We ran DFT (r2SCAN) on Ca2Ir3RhSn4 in P-4m2 and found that its plasma frequency ωp is 3.57 eV, its vF,rms is 4.81 ×10⁵ m/s, its electrical resistivity times electron MFP is 20.1 ×10⁻¹⁶ Ω m², its lowest free-carrier plasma energy is 2.17 eV, its ωp,max is 4.09 eV and its ρ0λ along the best axis is 15.3 ×10⁻¹⁶ Ω m².
We ran DFT (r2SCAN) on AlGe3Sr4 in Pmm2 and found that its plasma frequency ωp is 2.18 eV, its vF,rms is 4.55 ×10⁵ m/s, its electrical resistivity times electron MFP is 50.7 ×10⁻¹⁶ Ω m², its lowest free-carrier plasma energy is 0.46 eV, its ωp,max is 2.94 eV and its ρ0λ along the best axis is 27.2 ×10⁻¹⁶ Ω m².
When tetragonal Heusler CoRh2Sb is calculated with DFT (r2SCAN), the plasma frequency ωp is 5.22 eV, the vF,rms is 7.17 ×10⁵ m/s, the electrical resistivity times electron MFP is 13.9 ×10⁻¹⁶ Ω m², the lowest free-carrier plasma energy is 4.27 eV, the ωp,max is 6.73 eV and the ρ0λ along the best axis is 8.54 ×10⁻¹⁶ Ω m².
We ran DFT (r2SCAN) on Am5Ta2O12 in C2/m and found that its plasma frequency ωp is 0.61 eV, its vF,rms is 0.76 ×10⁵ m/s, its electrical resistivity times electron MFP is 105 ×10⁻¹⁶ Ω m², its lowest free-carrier plasma energy is 0.47 eV, its ωp,max is 0.69 eV and its ρ0λ along the best axis is 80.0 ×10⁻¹⁶ Ω m².
We ran DFT (r2SCAN) on Ta10W in C2/m and found that its plasma frequency ωp is 6.26 eV, its vF,rms is 4.92 ×10⁵ m/s, its electrical resistivity times electron MFP is 6.78 ×10⁻¹⁶ Ω m², its lowest free-carrier plasma energy is 6.16 eV, its ωp,max is 6.39 eV and its ρ0λ along the best axis is 6.71 ×10⁻¹⁶ Ω m².
We ran DFT (r2SCAN) on AgPd6Pt in P4/mmm and found that its plasma frequency ωp is 4.89 eV, its vF,rms is 3.58 ×10⁵ m/s, its electrical resistivity times electron MFP is 9.83 ×10⁻¹⁶ Ω m², its lowest free-carrier plasma energy is 4.28 eV, its ωp,max is 5.17 eV and its ρ0λ along the best axis is 9.05 ×10⁻¹⁶ Ω m².
We ran DFT (r2SCAN) on Ba2In6Sn in P-3m1 and found that its plasma frequency ωp is 3.76 eV, its vF,rms is 6.23 ×10⁵ m/s, its electrical resistivity times electron MFP is 23.6 ×10⁻¹⁶ Ω m², its lowest free-carrier plasma energy is 2.89 eV, its ωp,max is 4.13 eV and its ρ0λ along the best axis is 20.0 ×10⁻¹⁶ Ω m².
We ran DFT (r2SCAN) on MnPd8Sn2 in Immm and found that its plasma frequency ωp is 4.18 eV, its vF,rms is 5.67 ×10⁵ m/s, its electrical resistivity times electron MFP is 17.2 ×10⁻¹⁶ Ω m², its lowest free-carrier plasma energy is 3.85 eV, its ωp,max is 4.36 eV and its ρ0λ along the best axis is 15.4 ×10⁻¹⁶ Ω m².
We ran DFT (r2SCAN) on Ru2Y in P6_3/mmc and found that its plasma frequency ωp is 3.88 eV, its vF,rms is 3.15 ×10⁵ m/s, its electrical resistivity times electron MFP is 11.3 ×10⁻¹⁶ Ω m², its lowest free-carrier plasma energy is 3.64 eV, its ωp,max is 4.34 eV and its ρ0λ along the best axis is 8.11 ×10⁻¹⁶ Ω m².
We ran r2SCAN+rVV10 on Cs3I9Sn2 in P-3m1 and found that its plasma frequency ωp is 0.47 eV, its vF,rms is 3.10 ×10⁵ m/s, its electrical resistivity times electron MFP is 705 ×10⁻¹⁶ Ω m², its lowest free-carrier plasma energy is 0.20 eV, its ωp,max is 0.56 eV and its ρ0λ along the best axis is 503 ×10⁻¹⁶ Ω m².
We ran DFT (r2SCAN) on Ga5Ni4Ru in P4/mmm and found that its plasma frequency ωp is 5.41 eV, its vF,rms is 5.65 ×10⁵ m/s, its electrical resistivity times electron MFP is 10.2 ×10⁻¹⁶ Ω m², its lowest free-carrier plasma energy is 3.89 eV, its ωp,max is 6.02 eV and its ρ0λ along the best axis is 8.28 ×10⁻¹⁶ Ω m².
When RhScY in P-62m is calculated with DFT (r2SCAN), the plasma frequency ωp is 2.72 eV, the vF,rms is 2.21 ×10⁵ m/s, the electrical resistivity times electron MFP is 16.0 ×10⁻¹⁶ Ω m², the lowest free-carrier plasma energy is 2.28 eV, the ωp,max is 3.42 eV and the ρ0λ along the best axis is 10.3 ×10⁻¹⁶ Ω m².